Simulation summary

| compound | symmetry | system | method | mean E_surf [J/m^2] | average isotropic surface stress (positive = tensile) [N/m] |
|---|---|---|---|---|---|
| orthorhombic CuAlTeS (101) | I2₁2₁2₁, no. 24 | outermost layer Te, subsurface Al and, on the other side, outermost layer Cu, subsurface S | r2SCAN meta-GGA | 0.42 | -0.2 |